DFT results

Task: estimate the r2SCAN+rVV10 shifted to the HSE06 gap result for BaAgAuSnSe4 in C2.
Answer: refractive index at 589 nm (along b) 2.87, refractive index at 589 nm (at 5° from a) 3.24 and refractive index at 589 nm (nearly perpendicular to the ab plane) 3.29

Q: What does DFT-PBEsol give for Ba3SrFe2O9 in P-3m1 (remark: doubtful)?
A: The mean electron effective mass is 2.59 m_e.

Q: What does r2SCAN+rVV10 give for C10H6N2S3 in P21?
A: The energy above hull is 274 meV/atom, the cohesive energy is 5.12 eV/atom and the density is 1.69 g/cm³.

Q: What does DFT-r2SCAN give for Ti5Ga2Al in I4/mmm?
A: The states at the Fermi level is 1.04 per eV per atom.

Task: estimate the DFT-PBEsol result for LaGa2 in P6/mmm (under biaxial strain of -1.2% in the (11-20) plane).
Answer: density of states within about 0.2 eV of the Fermi level 0.584 states/eV per atom, mean Fermi velocity 4.397 10⁵ m/s, energy relative to the unstrained cell 3.386 meV/atom and mean in-plane stress, positive in tension -1.934 GPa

Task: estimate the DFT-r2SCAN result for TbCu2Ge2 in I4/mmm.
Answer: resistivity times mean free path along worst axis 18.0 ×10⁻¹⁶ Ω m²

Task: estimate the DFT-r2SCAN result for Ca3CuZn in C2/m.
Answer: volume 28 Å³/atom

Task: estimate the DFT-r2SCAN result for Ca2NiPd in Fm-3m.
Answer: volume 21 Å³/atom

Task: estimate the r2SCAN+rVV10 result for Cs2SbCl7 in Fm-3m.
Answer: volume 32 Å³/atom

Q: What does DFT-r2SCAN give for TaRhAu in I4mm (under biaxial strain of -1.2% in the (001) plane)?
A: The volume is 16 Å³/atom.

Q: What does PET-OMat-S+D3(BJ) (machine-learned potential) give for C18H4Cl4As4S4 in P-1 (uniaxial strain ∥ [001]: +3%)?
A: The volume is 16 Å³/atom.

Task: estimate the DFT-r2SCAN result for Ag6SeF12 in R-3.
Answer: magnetisation 0.082 T and spin polarisation at Fermi level -100 %

Q: What does DFT-HSE06 give for ScAgS2 in C2?
A: The computed band gap is 1.9 eV.

Q: What does DFT-r2SCAN give for Ni5Zn in Cmmm?
A: The bulk modulus is 198 GPa.

Q: What does DFT-r2SCAN give for Mn3CoAl10 in P63/mmc?
A: The formation energy is -0.3 eV/atom.

Q: What does r2SCAN+rVV10 shifted to the HSE06 gap give for Li2Ba2CeSe5 in C2/m?
A: The refractive index at long wavelengths is 2.41, the electronic permittivity is 5.83, the refractive index at 589 nm is 2.81, the birefringence at long wavelengths is 0.203, the birefringence at 589 nm is 0.355 and the onset of direct absorption at 1 per μm is 2.11 eV.